DFT results

According to DFT (PBEsol), Co3Cu3Al2 (space group Fmmm) has a cell volume (32 atoms) of 361.1 Å³.
According to r2SCAN meta-GGA, Ti5Sb (space group Cmmm) has a cell volume (Z = 2) of 212.6 Å³ and a volume per atom of 17.72 Å³.
At the HSE06 hybrid DFT level, ZrPd2Mg (space group Fm-3m) shows a cell volume of 276.7 Å³, a number of atoms in the cell of 16 and a volume per atom of 17.29 Å³.
According to r2SCAN meta-GGA, Pd2Pt5Si3 (space group Cmc21) has a cell volume (Z = 4) of 590.8 Å³.
According to r2SCAN meta-GGA, Mg8La5Si8 (space group C2/m) has a cell volume (42 atoms) of 999.6 Å³.
According to r2SCAN+U, Ti2MnO6 (space group P4_2/mnm) has a cell volume of 181.1 Å³, a number of formula units Z of 2 and a volume per atom of 10.06 Å³.
At the DFT (PBEsol) level, Pt2Fe3Re3 (space group Amm2) shows a cell volume of 211.0 Å³ and a number of formula units Z of 2.
According to HSE06 hybrid DFT, CuLi4 (space group I4/mmm) has a cell volume of 170.9 Å³ and a number of formula units Z of 2.